DFT-r2SCAN run on TaCuBa2O6 in Fm-3m, no. 225 finished: highest NQR line (O) = 1.46 MHz
DFT-r2SCAN run on Al2Zn2MgSr in P-3m1, no. 164 finished: highest NQR line (Al) = 2.57 MHz
DFT-r2SCAN run on NpYK2O6 in Fm-3m, no. 225 finished: highest NQR line (O) = 0.567 MHz
r2SCAN+rVV10 run on IrKCs2Cl6 in Fm-3m, no. 225 finished: highest NQR line (Cl) = 18.5 MHz
r2SCAN+U+rVV10 run on MnNaRb2Br6 in Fm-3m, no. 225 finished: highest NQR line (Br) = 101 MHz
DFT-r2SCAN run on IrRbCs2O6 in Fm-3m, no. 225 finished: highest NQR line (O) = 0.581 MHz